First-principles data

Q: What does DFT (r2SCAN) give for orthorhombic Hf2TaC (C2221)?
A: The volume of the unit cell (16 atoms) is 273.4 Å³ and the volume per atom is 17.09 Å³.

Task: estimate the r2SCAN+U result for triclinic Tl2Pb2Cu2GeSiO8 (P-1).
Answer: volume of the unit cell 569.3 Å³, number of formula units Z 2 and volume per atom 17.79 Å³

Q: What does DFT (r2SCAN) give for orthorhombic WRh (Pmma)?
A: The cell volume V (4 atoms) is 58.48 Å³.

Q: What does DFT (r2SCAN) give for tetragonal MgYZn2Al (I-4m2)?
A: The unit cell volume is 194.6 Å³ and the number of atoms in the cell is 10.

Task: estimate the DFT (r2SCAN) result for orthorhombic WRh2 (Pnma).
Answer: conventional cell volume (12 atoms) 171.4 Å³

Q: What does DFT (PBEsol) give for V2Al2Zn (P-1)?
A: The cell volume V (5 atoms) is 70.24 Å³ and the volume per atom is 14.05 Å³.

Q: What does DFT (r2SCAN) give for ErTiSb (I4/mmm)?
A: The volume of the unit cell is 278.6 Å³ and the number of formula units Z is 4.

Q: What does GFN1-xTB (tight binding) give for Ga7P5Sb2 (R3m)?
A: The conventional cell volume (hexagonal axes, Z = 3) is 1017 Å³.

Task: estimate the r2SCAN+D3(BJ) result for orthorhombic ScB3N4 (Imm2).
Answer: cell volume V (Z = 2) 168.4 Å³

Q: What does SevenNet-0 (machine-learned potential) give for monoclinic YLu3Sb2Te2 (Cm)?
A: The unit-cell volume (Z = 2) is 454.2 Å³.

Q: What does hybrid DFT (HSE06) give for trigonal Pb3HgS2Te2 (P3m1)?
A: The volume of the unit cell (Z = 1) is 301.6 Å³.

Task: estimate the DFT (PBE) result for orthorhombic NaMnSb4 (Pnma).
Answer: volume of the unit cell (Z = 4) 675.6 Å³

Q: What does DFT (r2SCAN) give for Nb3S (Pm-3n)?
A: The unit cell volume is 128.8 Å³, the number of formula units Z is 2 and the volume per atom is 16.10 Å³.

Q: What does PET-OMat-S (machine-learned potential) give for monoclinic Ga5AlN5P (Cm)?
A: The unit-cell volume is 309.4 Å³, the number of atoms in the cell is 24 and the volume per atom is 12.89 Å³.

Q: What does DFT (r2SCAN) give for tetragonal Gd3MgRu2 (P4/mmm)?
A: The unit cell volume is 138.3 Å³, the number of atoms in the cell is 6 and the volume per atom is 23.05 Å³.

Q: What does BEEF-vdW give for tetragonal MgCuCd2Se4 (I-42m)?
A: The cell volume is 438.6 Å³ and the number of atoms in the cell is 16.